Computed values

W2Mo2Ge3Si5 (Pm, monoclinic) was studied in r2SCAN meta-GGA, where its E_form equals -0.22 eV per atom.
Within r2SCAN meta-GGA, Li4PCl (I41/amd, tetragonal) is found to have an E_form of -1.16 eV per atom.
NaO3Br (R3m, rhombohedral) was studied in r2SCAN meta-GGA (remark: doubtful), where its E_form equals -0.61 eV per atom. In experiments on NaO3Br (P213), the formation enthalpy is -334.09 kJ/mol (298 K).
Within PET-OMat-S (machine-learned potential), CaLaPbSn5 (Pmmm, orthorhombic) (2/2 superlattice) is found to have an E_form of -0.46 eV per atom.
Nb2V3Ga (R-3m) was studied in r2SCAN meta-GGA, where its E_form equals -0.17 eV per atom.
Sr4N2Te (R-3m, rhombohedral) was studied in r2SCAN+rVV10, where its E_form equals -0.95 eV per atom.
Ag2O (silver(I) oxide) (Fd-3m, cubic) was studied in DFT (PBE), where its E_form equals 0.10 eV per atom. Measurements on Ag2O (Pn-3m) find a formation enthalpy of -31.1 kJ/mol (298.15 K).
Within DFT-LDA, Zr3NbN4 (Pm-3m, cubic) (remark: doubtful: it includes the strain energy of another functional's geometry) is found to have an E_form of -1.98 eV per atom.
Within r2SCAN meta-GGA, Hf3Mn2Ir (P-3m1, trigonal) is found to have an E_form of -0.41 eV per atom.
TiP2 (titanium diphosphide) (P6/mmm, hexagonal) was studied in DFT (PBEsol), where its E_form equals -0.21 eV per atom.
Within r2SCAN+U, KFe2SbO5 (P2/c) is found to have an E_form of -1.65 eV per atom.
TlLa2IO8 (C2/m, monoclinic) was studied in r2SCAN meta-GGA, where its E_form equals -1.88 eV per atom.
Within DFT (PBE), LiBC (lithium borocarbide) (F-43m, cubic) is found to have an E_form of 0.21 eV per atom.
Within r2SCAN meta-GGA, Na3TbTl4 (R3m, rhombohedral) is found to have an E_form of -0.20 eV per atom.
Within HSE06+D3, BaCdBO3 (R-3m, rhombohedral) is found to have an E_form of -2.32 eV per atom.
Ca26BiS27 (I4/mmm, tetragonal) was studied in r2SCAN meta-GGA, where its E_form equals -2.35 eV per atom.